Calculated properties

We ran r2SCAN+U on BiCr3(BO3)4 (R32) and found that its T_C is 18 K, its mean-field critical temperature is 23 K, its Curie–Weiss temperature is 23 K, its magnon bandwidth is 7.4 meV, its spin wave stiffness D is 15 meV Å² and its micromagnetic exchange stiffness is 0.27 pJ/m.